Computed values

ScMoO4Cl [C2/m] / r2SCAN / average Sc Bader charge 2.15 e / average Mo Bader charge 2.78 e / average O Bader charge -1.06 e / average Cl Bader charge -0.70 e
YRhO3 [Cmcm] / r2SCAN / bulk modulus B 216 GPa
alpha-U2N3 / r2SCAN / shortest U–N distance 2.26 Å
LaGaTe2 [P2_1/m] / r2SCAN+rVV10 / B/G 1.54 / longitudinal sound velocity 3.80 km/s / vt 2.24 km/s / Debye velocity 2.48 km/s / Debye temperature 240 K / lower limit of lattice thermal conductivity 0.48 W m⁻¹ K⁻¹
VNi5In [P4/mmm] / r2SCAN / n(V 3d) per atom summed over filled states 3.9 / centre of gravity of the occupied V 3d states with respect to the Fermi energy -3.11 eV / n(Ni 3d) per atom summed over filled states 8.9 / centre of gravity of the occupied Ni 3d states with respect to the Fermi energy -2.33 eV / n(In 5s) per atom summed over filled states 1.3 / centre of gravity of the occupied In 5s states with respect to the Fermi energy -6.19 eV
YF3 [P6_3/m] / r2SCAN / electron–LO-phonon coupling constant αe 5.99 / valence-band Fröhlich constant 7.74 / average energy of the polar longitudinal-optic modes 59 meV
Ir14Zn14B [P3] / revTPSS / total magnetic moment per atom 0.00 μB/atom
K2AuBi [Cmcm], electrons in the conduction band / HSE06 with spin–orbit coupling / Seebeck coefficient at 600 K and a carrier concentration of 1e+18 cm⁻³ -511 μV K⁻¹ / Seebeck coefficient at 600 K and a carrier concentration of 1e+19 cm⁻³ -317 μV K⁻¹ / Seebeck coefficient at 600 K and a carrier concentration of 1e+20 cm⁻³ -155 μV K⁻¹ / Seebeck coefficient at 600 K and a carrier concentration of 1e+21 cm⁻³ -68 μV K⁻¹
SrCrVO5 [C2/c] / r2SCAN+U / electron effective mass mn* (density of states) 2.1 m_e / Nc at room temperature 7.8e+19 per cm³ / energy difference from the first conduction band to the next with the same spin 0.42 eV / hole eff. mass 3.9 m_e / hole density-of-states effective mass 9.8 m_e / NV (300 K) 7.7e+20 per cm³
Zr4V3Mn5 [Amm2] / r2SCAN / electronic DOS at the Fermi energy 0.69 per eV per atom
Y2IrSi3 [Fmmm] / r2SCAN / average Y Bader charge 1.77 e / average Ir Bader charge -2.27 e / average Si Bader charge -0.43 e
Cr(OH)F [P212121] / r2SCAN+U / n(F 2p) per atom summed over filled states 5.7 / VBM-referenced center of mass of the occupied F 2p partial DOS -6.09 eV
TiNb3O6(10-11) surface [R-3], outermost layer O, subsurface O and Nb, from the bulk band edges / r2SCAN+U / VBM depth below vacuum 4.63 eV
Na3LiCd2Bi2O [Immm], start: HSE06 / G0W0@HSE06 with spin-orbit coupling / G₀W₀ margin of the topological class 0.31 eV / signed inversion gap at the G0W0 level (negative when bands are inverted) -0.31 eV / lasting inversion energy from one-shot GW -0.31 eV
Tl2GaTiCl6 [P-1] / r2SCAN+U+rVV10 / Ti local moment 0.83 Bohr magnetons
NbMn3Pd12 [P4/mmm] / r2SCAN / crystal density 10.61 g cm⁻³ / ⟨dNN⟩ 2.747 Å / unit cell dimension a 3.919 Å / c 15.64 Å / average of the 12 shortest interatomic distances from the Nb site 2.757 Å
Ta2Nb5Pt [I4/mmm] / r2SCAN / bare Drude plasma energy 5.25 eV / smallest eigenvalue of the unscreened plasma frequency tensor 4.41 eV / first (lowest) plasmon energy 14.09 eV / quasi-static Q_LSPR (−ε1/ε2) at 633 nm 0.37 / solar absorptance of an opaque sample 31 % / T_lum (film thickness 10 nm) 17 %
TiCu9In2 [R-3m] / r2SCAN / zz component of the Ti electric-field-gradient tensor in its principal axis system 1.68 ×10²¹ V/m² / EFG asymmetry (Ti) 0.31 / magnitude of e²qQ/h at the Ti site 10.0 MHz / highest Ti NQR frequency 2.12 MHz / zz component of the In electric-field-gradient tensor in its principal axis system 1.06 ×10²¹ V/m² / EFG asymmetry (In) 0.08
Ba4Au3Bi [I4/mmm] / r2SCAN / hyperbolic spectral bandwidth Δ(ħω) 0.00 eV / average imaginary part of the interband relative permittivity (800–2500 nm) 12
Sc4Pd3Zn2 [C2/m] / r2SCAN / second-order elastic constant C46 -0.8 GPa
Ba3B2S6 [C2/c] / r2SCAN+rVV10 / highest phonon frequency ω_max 873 cm-1 / highest zone-centre LO frequency 873 cm-1 / average phonon wavenumber 264 cm-1 / TD derived from the average phonon frequency 507 K / maximum phonon gap 300 cm-1 / ZPE 49.1 meV per atom
GaSbO3 [R-3], at T = 600 K / r2SCAN+rVV10 / heat-carrier mean free path (median) 76 nm / thermal-conductivity-weighted median phonon group velocity 3.2 km/s / thermal-conductivity-weighted median phonon lifetime 23 ps
Pd2RhS2 [Ibam] / r2SCAN / interband ε2 at 0.5 eV 26 / interband ε2 at 0.75 eV 28 / interband ε2 at 1 eV 33 / interband ε2 at 1.25 eV 28 / interband ε2 at 1.5 eV 26 / interband ε2 at 2 eV 23
Sr3CoRhO6 [C2/c] / r2SCAN+U / zz component of the Co electric-field-gradient tensor in its principal axis system -3.93 ×10²¹ V/m² / EFG asymmetry (Co) 0.28 / magnitude of e²qQ/h at the Co site 39.9 MHz / highest Co NQR frequency 8.49 MHz / zz component of the Rh electric-field-gradient tensor in its principal axis system -17.8 ×10²¹ V/m² / EFG asymmetry (Rh) 0.37